NiGe(101)/Ni2Ge(100) junction by r²SCAN+rVV10 => work of separation 2.92 J m-2, shortest distance across the interface 2.31 Å, V_CPD -0.20 eV
Y2CrS4 in Pca21 by HSE06 => computed band gap Eg 1.32 eV